Computed values

ZnSe (110) covered by CuBr (110) was studied in r2SCAN+rVV10 with dielectric-dependent hybrid r2SCAN band edges (remark: not checked against measurements), where its valence offset (film less substrate) equals 0.34 eV and its conduction offset (film less substrate) equals 0.27 eV. Within r2SCAN+rVV10 with HSE06 band edges, InSb (110) covered by AlP (110) is found to have a valence offset (film less substrate) of -0.97 eV and a conduction offset (film less substrate) of 1.21 eV. Within r2SCAN+rVV10 with HSE06 band edges, CdSnAs2 (110) covered by CdZnTe2 (112) [zincblende (110)], lattice match 2 (remark: not checked against measurements) is found to have a valence offset (film less substrate) of -0.19 eV and a conduction offset (film less substrate) of 1.14 eV. CuBr (110) covered by cubic ZnS (110) was studied in DFT-HSE06 (remark: not checked against measurements), where its valence offset (film less substrate) equals -1.12 eV and its conduction offset (film less substrate) equals 0.10 eV. F-43m AgI(100) on P-4m2 HgCdTe2(001) [zincblende (100)] was studied in DFT-HSE06 (remark: not checked against measurements), where its valence offset (film less substrate) equals -0.24 eV and its conduction offset (film less substrate) equals 1.58 eV. AgTcO4 (001) covered by BaCO3 (101) was studied in r2SCAN+rVV10 with HSE06 band edges, where its valence offset (film less substrate) equals -0.217 eV and its conduction offset (film less substrate) equals 3.53 eV. Pmc21 AlInN2(110) [wurtzite (10-10)] on P42/mnm MgF2(101) was studied in r2SCAN+rVV10 with HSE06 band edges, where its valence offset (film less substrate) equals 4.35 eV and its conduction offset (film less substrate) equals -2.76 eV. CuGaSe2 (110) covered by ZnGeP2 (110) was studied in DFT-HSE06 (remark: not checked against measurements), where its valence offset (film less substrate) equals -0.08 eV and its conduction offset (film less substrate) equals 0.42 eV. CaS (100) covered by cubic CdS (100), lattice match 2 was studied in r2SCAN+rVV10 with HSE06 band edges, where its valence offset (film less substrate) equals 0.175 eV and its conduction offset (film less substrate) equals -1.11 eV. Within r2SCAN+rVV10 with HSE06 band edges, AgAuF4 (100) covered by hexagonal GaN (11-20) is found to have a valence offset (film less substrate) of -0.35 eV and a conduction offset (film less substrate) of 0.55 eV. Y6WO12 (10-11) covered by cubic LaAlO3 (110) was studied in r2SCAN+rVV10 with HSE06 band edges, where its valence offset (film less substrate) equals 0.73 eV and its conduction offset (film less substrate) equals 1.18 eV. Within r2SCAN+rVV10 with HSE06 band edges, Si (111) covered by SiSe2 (100), lattice match 3 is found to have a valence offset (film less substrate) of -1.14 eV and a conduction offset (film less substrate) of 0.404 eV.